Simulation summary

formula  symmetry  method  result
CaCuN  C2/c  r²SCAN  hole effective mass at 6 degrees from the direction perpendicular to the bc plane 0.23 m0; hole eff. mass (b direction) 3.4 m0; hole band mass in a direction inclined at 6° to [001] 3.8 m0
Tl<sub>2</sub>MnPa<sub>2</sub>S<sub>6</sub>  C2/m  r2SCAN+rVV10  hole eff. mass (b direction) 5.1 m0; effective mass of holes at 7° to the a-axis 5.9 m0